crystal, space group, method, remark, result
W8Mn, I4/mmm, r2SCAN, -, energy above hull 84 meV/atom; cohesive energy 7.36 eV/atom; states at Fermi level 0.51 per eV per atom; unenhanced Sommerfeld coefficient 10.71 mJ/(mol K²); density 18.04 g/cm³; formation energy with spin-orbit coupling 0.088 eV/atom
Se5Ti, "Cmcm, No. 63", r2SCAN+rVV10, -, energy above hull 4 meV/atom; cohesive energy 3.72 eV/atom; states at Fermi level 0.008 per eV per atom; unenhanced Sommerfeld coefficient 0.108 mJ/(mol K²); density 5.03 g/cm³
NaPrP2S6, P21/c, "self-consistent phonons (a learned potential corrected by r2SCAN, on DFT's structure as the potential relaxed it when warm)", -, "temperature from which it is stable by SCPH in a potential corrected to r2SCAN 0.0 K; anharmonicity σ, without zero-point motion, at 300 K by SCPH in a potential corrected to r2SCAN 0.19; static frequency of the softest mode that doubles the cell at 300 K by SCPH in a potential corrected to r2SCAN 17 cm⁻¹; static frequency of the lowest optical mode at Γ at 300 K by SCPH in a potential corrected to r2SCAN 49 cm⁻¹; lowest static frequency in the superlattice at 300 K by SCPH in a potential corrected to r2SCAN 17 cm⁻¹; vibrational entropy at 300 K by SCPH in a potential corrected to r2SCAN 287 J/(mol K)"
Pd3Sb2Sr, "C2/m, No. 12", r2SCAN, -, energy above hull 0.0 meV/atom; cohesive energy 3.97 eV/atom; states at Fermi level 0.45 per eV per atom; unenhanced Sommerfeld coefficient 6.42 mJ/(mol K²); density 8.33 g/cm³; formation energy with spin-orbit coupling -0.763 eV/atom
Tl2AcOs3O12, R-3m, r2SCAN, -, energy above hull 61 meV/atom; cohesive energy 5.09 eV/atom; states at Fermi level 0.33 per eV per atom; unenhanced Sommerfeld coefficient 13.9 mJ/(mol K²); density 9.11 g/cm³; formation energy with spin-orbit coupling -1.408 eV/atom
Rh2TaGa, I4/mmm, r2SCAN, -, energy above hull 0.0 meV/atom; cohesive energy 6.14 eV/atom; states at Fermi level 0.28 per eV per atom; unenhanced Sommerfeld coefficient 2.68 mJ/(mol K²); density 12.92 g/cm³; formation energy with spin-orbit coupling -0.719 eV/atom
K2S3Ti, "C2/c, No. 15", r2SCAN+rVV10, -, vibrational entropy (50 K) 28.2 J/(mol K); vibrational entropy (100 K) 76.2 J/(mol K); vibrational entropy (200 K) 151.8 J/(mol K); vibrational entropy (298 K) 204.6 J/(mol K); vibrational entropy (600 K) 304.2 J/(mol K); vibrational entropy (1000 K) 379.2 J/(mol K)
Ti2Ni9Zn, P4/mmm, r2SCAN, -, energy above hull 0.0 meV/atom; cohesive energy 4.75 eV/atom; states at Fermi level 0.50 per eV per atom; unenhanced Sommerfeld coefficient 14.0 mJ/(mol K²); density 8.48 g/cm³
Ca5In4Pd, "P4/mmm, No. 123", r2SCAN, -, energy above hull 40 meV/atom; cohesive energy 2.99 eV/atom; states at Fermi level 0.47 per eV per atom; unenhanced Sommerfeld coefficient 11.0 mJ/(mol K²); density 4.75 g/cm³
AlCsSe3Yb, "Cmcm, No. 63", r2SCAN+rVV10, -, energy above hull 63 meV/atom; cohesive energy 4.11 eV/atom; states at Fermi level 0.26 per eV per atom; unenhanced Sommerfeld coefficient 3.72 mJ/(mol K²); density 5.20 g/cm³; formation energy with spin-orbit coupling -1.617 eV/atom
AuCoSn4, "P4/mmm, No. 123", PBEsol+DMFT, -, electronic heat capacity coefficient γ 7.668 mJ/(mol K²)
amorphous Co62B28Si10, -, r2SCAN, a learned potential made the glass, vibrational entropy at 300 K 2.62 k_B per atom; zero-point energy 57.0 meV/atom